DFT results

Task: estimate the HSE06 + SOC result for CuIn3P2S2 (space group P-4m2).
Answer: intrinsic electrical conductivity divided by the relaxation time at 600 K 0.00029 ×10¹⁸ per Ω m s and intrinsic electrical conductivity divided by the relaxation time at 900 K 0.015 ×10¹⁸ per Ω m s